Q: What does PBEsol + spin-orbit coupling give for Li2AgSn (F-43m, #216)?
A: The TCR at 300 K is 0.37 % per K, the electrical resistivity at 77 K is 1.5 μΩ·cm, the 8 nm wire resistivity at 300 K along the best of three axes is 23 μΩ·cm, the current-weighted MFP at 300 K is 14 nm, the τ_Drude (300 K) is 13 fs and the κe (Wiedemann–Franz, 300 K) is 82 W/(m·K).

Task: estimate the DFT-r2SCAN result for K2Cu2ThS4 (C2/m, #12) (T/K = 300).
Answer: phonon thermal conductivity 1.6 W/(m·K), monoisotopic lattice thermal conductivity 1.6 W/(m·K), phonon thermal conductivity for a grain size of 100 nm 1.3 W/(m·K), lattice thermal diffusivity 0.94 mm²/s, volumetric heat capacity at constant volume 1.69 MJ/(m³ K) and heat-capacity-weighted phonon–phonon linewidth in per cent of frequency 6.0

Q: What does DFT-r2SCAN give for PdAl2 (Pnma, #62)?
A: The abs. cross section per particle volume (small sphere in water, 400–700 nm) is 10 μm²/μm³ and the abs. cross section per particle volume (small sphere in water, 700–1350 nm) is 4.3 μm²/μm³.

Q: What does DFT-r2SCAN give for Sc4InSnN (Cmcm, #63)?
A: The interband contribution to ε2 at 0.5 eV is 13, the interband contribution to ε2 at 0.75 eV is 28, the interband contribution to ε2 at 1 eV is 27, the interband contribution to ε2 at 1.25 eV is 27, the interband contribution to ε2 at 1.5 eV is 28 and the interband contribution to ε2 at 2 eV is 14.

Q: What does r²SCAN+rVV10 give for Cs2LaGdS4 (P-3m1, #164)?
A: The average Cs Bader charge is 0.78 e, the average La Bader charge is 1.91 e, the average Gd Bader charge is 1.96 e and the average S Bader charge is -1.36 e.

Task: estimate the r²SCAN shifted to the HSE06 gap result for CaAg2GeF8 (P2/m, #10).
Answer: E_onset (direct absorption, α = 1/μm) 4.50 eV, theoretical blueshift of the absorption onset from the bandgap 0.82 eV, E_onset (direct absorption, α = 10/μm) 6.91 eV, direct-transition absorption coefficient α(589 nm) 0.00 per μm and photovoltaic efficiency limit of a 0.5 μm film from direct optical transitions 0.0 %

Q: What does DFT-r2SCAN give for BaPt2Zn3 (P6/mmm)?
A: The bare Drude plasma energy is 5.55 eV, the lowest principal unscreened plasma frequency is 4.32 eV, the first (lowest) plasmon energy is 10.05 eV, the plasmonic FOM (−Re ε/Im ε) at 633 nm is 1.0, the αs (opaque sample) is 34 % and the visible light transmission (VLT) through a 10 nm film is 48 %.

Q: What does r²SCAN+rVV10 give for BaLa2Se3 (P-3m1, #164) (remark: metallic, and in good metals electrons carry most of the heat)?
A: The electronic part of the thermal conductivity (WF law, r2SCAN, 300 K) is 17 W/(m·K), the Pugh's ratio B/G is 1.91, the longitudinal sound velocity is 4.20 km/s, the transverse acoustic velocity is 2.33 km/s, the mean sound speed is 2.60 km/s, the Debye temperature is 248 K and the minimum lattice thermal conductivity is 0.51 W/(m·K).

Q: What does DFT-r2SCAN give for CaZn4 (I4/mmm, #139)?
A: The plasma frequency ωp is 7.4 eV, the rms Fermi velocity √⟨v_F²⟩ is 0.90 ×10⁶ m/s, the spin-summed density of states at the Fermi energy is 0.47 per eV per atom, the Eliashberg coupling constant λ is 0.57, the electron-phonon coupling parameter for transport is 0.57 and the λtr-weighted median phonon energy is 10 meV.

Task: estimate the r²SCAN+rVV10 result for HgGaCl4 (P-1, #2).
Answer: E(VB) − E(VB−1) 0.69 eV

Task: estimate the DFT-r2SCAN result for Ca4RhPd (C2/c, #15).
Answer: bare Drude plasma energy 2.90 eV, lowest principal unscreened plasma frequency 2.41 eV, first (lowest) plasmon energy 8.25 eV, plasmonic FOM (−Re ε/Im ε) at 633 nm 0.49, αs (opaque sample) 42 % and visible light transmission (VLT) through a 10 nm film 43 %

Q: What does DFT-PBEsol give for IrNiSi4 (R-3m, #166)?
A: The elastic stiffness c33 is 276.8 GPa, the elastic stiffness c44 is 45.44 GPa, the Poisson's ratio (Hill) is 0.382, the longitudinal sound velocity vl (polycrystalline) is 5.784 km/s, the vt (polycrystal) is 2.526 km/s and the Debye temperature from elastic constants is 350.4 K.

Task: estimate the r²SCAN with HSE06 band edges result for a Si vacancy defect (Vac_Si) in wurtzite-stannite Cu2ZnSiSe4.
Answer: number of singly occupied orbitals in the -1 charge state 3, number of singly occupied orbitals in the -2 charge state 2 and number of singly occupied orbitals in the -3 charge state 1

Q: What does DFT-r2SCAN give for Y5PtZn4 (P4/mmm, #123)?
A: The K0 is 73 GPa.

Q: What does DFT-r2SCAN give for Ti3RhGe2 (Immm, #71)?
A: The Vzz(Rh) is -7.89 ×10²¹ V/m², the η of the EFG at Rh is 0.25, the Vzz(Ge) is -4.71 ×10²¹ V/m², the η of the EFG at Ge is 0.97, the absolute value of eQV_zz/h at the germanium nucleus is 22.3 MHz and the position of the highest-frequency peak in the germanium NQR spectrum is 3.42 MHz.

Q: What does r²SCAN+U give for Li2CuW2O8 (P-1, #2)?
A: The average spin moment ms per Cu site including the moments it induces is 1 Bohr magnetons.